| compound | space group | theory | remark | total magnetic moment per formula unit [μB] |
|---|---|---|---|---|
| Co1 K5 O2 Se1 | #123 | AM05+U+SOC | other calculations of this phase find no net moment | 2.00 |
| IrMoO6 | P21/c | r²SCAN | - | 0.00 |
| B4 Ni9 Zn7 | #8 | r²SCAN | - | 0.00 |
| Ag1 F3 Rb1 | #140 | r²SCAN | - | 0.00 |
| Cs2CaGeCl6 | Fm-3m | r²SCAN+rVV10 | - | 0.00 |
| Br1 Cl1 Na2 O3 | #6 | r²SCAN | - | 0.00 |
| Mn1 Pt1 Ti1 Zn1 | #119 | LDA | - | 0.00 |
| Bi2 C4 K1 Se1 | #10 | r²SCAN+rVV10 | - | 0.00 |
| K2LiAlH3F3 | R3m | r²SCAN+rVV10 | - | 0.00 |
| O2 Se1 | #4 | r²SCAN+rVV10 | - | 0.00 |
| Fe2 S4 Ti1 | #12 | r²SCAN | - | 0.00 |
| F2 H4 Ni1 O2 | #12 | rev-vdW-DF2 | another spin order may be lower | 2.00 |
| Ca5 Sb1 Si2 | #140 | r²SCAN | the magnetic order is undecided | 1.0 |
| Cd1 Mg2 Mn1 S2 Te2 | #8 | GGA-PBEsol | another spin order may be lower | 5.00 |
| TmWIr6 | Fm-3m | r²SCAN | 4f moments left out | 0.00 |
| C2 Co1 La1 | #38 | r²SCAN+rVV10 | - | 0.00 |
| Cu4 K1 P2 | #65 | r²SCAN | - | 0.00 |
| Ba3Y2P4 | C2/m | r²SCAN | - | 0.00 |
| Ni3 O14 Y4 Zr1 | #166 | r²SCAN+U | - | 0.00 |
| As2 Cs1 Fe2 | #139 | GGA-PBE | other calculations of this phase find no net moment | 1.66 |
| Zn2In2NbN5 | Cmc21 | r²SCAN | the magnetic order is undecided | 0.3 |
| Au4 Mn1 O12 V3 | #8 | PBE+U | another spin order may be lower | 5.0 |
| Gd1 O4 V1 | #141 | r²SCAN | other calculations of this phase find no net moment | 7.00 |
| ZrCuSiAs-type LaMnAsO | - | r²SCAN+rVV10 | - | 0.00 |
| CoTiO3 | R-3 | RPBE | in its own antiferromagnetic order | 0.00 |
| Co1 F4 Fe1 | #65 | GGA-PBEsol | another spin order may be lower | 1.42 |
| Cs2 Te3 V1 | #63 | r²SCAN+rVV10 | - | 0.00 |
| LaAgO2 | R-3m | r²SCAN | - | 0.00 |
| Co1 P2 | #14 | GGA-PBE | - | 0.00 |
| Bi2 Sr1 Te4 | #166 | r²SCAN | - | 0.00 |
| Mg15Ti2O14NF4 | Pm | r²SCAN | - | 0.00 |
| ZrRhZn | Cmcm | r²SCAN+rVV10 | - | 0.00 |